Computed values

When orthorhombic Cd6 Mg1 O7 [Imm2] is calculated with DFT (LDA), the unit cell volume is 425.1 Å³ and the number of atoms in the cell is 28.
We ran DFT-r2SCAN on trigonal W4 Zn3 [P321] and found that its unit cell volume is 1182 Å³ and its number of atoms in the cell is 77.
When orthorhombic Si5 Sn1 [Cmc2<sub>1</sub>] is calculated with DFT (LDA), the unit cell volume (Z = 4) is 550.1 Å³.
We ran LDA+SOC on tetragonal Al6 Pd1 [P4/mmm] and found that its unit cell volume is 114.5 Å³ and its number of formula units Z is 1.
We ran PET-MAD-S 1.6 (machine-learned potential) on CdSn4S2Te3 [I4mm] and found that its unit cell volume (20 atoms) is 581.4 Å³.
When tetragonal Ag1 Nd1 O2 [I4<sub>1</sub>/amd] is calculated with DFT-r2SCAN, the unit cell volume (16 atoms) is 251.6 Å³ and the volume per atom is 15.72 Å³.
When monoclinic Ag3 Ba4 Te1 [Pm] is calculated with DFT-r2SCAN, the unit cell volume is 300.9 Å³ and the number of atoms in the cell is 8.
We ran HSEsol+SOC on TiW2C2 [Immm] and found that its unit cell volume (Z = 2) is 113.9 Å³.